Formula & Space group & Method & Result \\
\hline
BeHgMg$_{2}$Te$_{4}$ & R3m & DFT (LDA) & volume of the unit cell (hexagonal axes, Z = 3) 715.2 Å³ \\
Ca2UP2O10 & C2/m & DFT (PBEsol) & conventional cell volume (30 atoms) 383.2 Å³ \\
Zr$_3$Zn & P-6m2, no. 187 & DFT (PBEsol) & unit cell volume 82.35 Å³; number of atoms in the cell 4 \\
PtAuPd$_6$ & P4/mmm, no. 123 & HISS+SOC & conventional cell volume (8 atoms) 121.5 Å³ \\
Cd$_5$S$_3$Se$_2$ & I-4m2, no. 119 & DFT (r2SCAN) & volume of the unit cell 534.4 Å³; number of formula units Z 2 \\
NiCu$_2$Co & Cm, no. 8 & SevenNet-l3i5 (machine-learned potential) & volume of the unit cell (Z = 2) 90.05 Å³ \\
PtSrBa & I4mm, no. 107 & hybrid DFT (HSE06) & unit cell volume (6 atoms) 220.7 Å³; volume per atom 36.79 Å³ \\
NiFe$_2$Pt & R-3m, no. 166 & DFT (PBEsol) & cell volume (hexagonal axes) 148.0 Å³; number of formula units Z 3; volume per atom 12.34 Å³ \\